Computed values

Sc4GeS3 (space group I4/mmm, #139) by r²SCAN+rVV10 → volume of the unit cell (16 atoms) 293.9 Å³
Sr2Ag4AlPbGe2 (space group C2, #5) by PET-MAD-S 1.6 (machine-learned potential) → volume of the unit cell (20 atoms) 460.9 Å³, volume per atom 23.05 Å³
LiHgSeI (space group R3m, #160) by r²SCAN-L → volume of the unit cell (hexagonal axes) 372.8 Å³, number of atoms in the cell 12
Y3Ag2Al3 (space group Cmcm, #63) by DFT-r2SCAN → volume of the unit cell (32 atoms) 717.8 Å³